DFT results

formula, space group, theory, remark, result
CsLuMgSe3, Cmcm, r²SCAN+rVV10, -, total spin moment 0.00 μB/formula unit
β-FeB, Pnma, vdW-DF3-opt2, -, total magnetic moment per formula unit 1.1 μB
L10 FeNi, P4/mmm, WC, -, total magnetic moment 3.11 μB/formula unit
ZnTe, P3̄m1, r²SCAN+rVV10, -, M_tot per f.u. 0.00 μB
CoTlAsO₄, C2/c, PBE+U, -, total spin moment 0.00 μB per formula unit
NaTlTcBr6, P-31c, r²SCAN+rVV10, -, M_tot per f.u. 0.00 μB
chalcostibite CuSbS₂, -, r²SCAN+rVV10, -, total magnetic moment 0.00 μB/formula unit
NiCoSi₄, R3̄m, DFT (r2SCAN), -, magnetic moment per formula unit 0.00 μB
Cu₂Mg₅O₇, C2/m, DFT-PBEsol, another spin order may be lower, total magnetic moment 1.22 μB/formula unit
alpha-Li₃N, -, DFT (r2SCAN), -, total spin moment per formula unit 0.00 μB
Sn₂Pt₃Sb, Cmcm, r²SCAN+rVV10, -, net moment 0.00 μB/formula unit
NiBa₃O₄, R3̄c, GAM, -, M_tot per f.u. 2.0 μB